At the r²SCAN level, MnZn (space group P4/mmm) (spins up-up-down) (remark: doubtful) shows an energy relative to the ferromagnetically initialized state of 106.1 meV per Mn atom.

According to r²SCAN, MnRhAs (space group P-62m) (spins up-up-down) (remark: doubtful) has an energy relative to the ferromagnetically initialized state of 83.40 meV per Mn atom.